[DFT-r2SCAN] PdRuF6 (space group R-3): total magnetic moment per atom = 0.00 μ_B/atom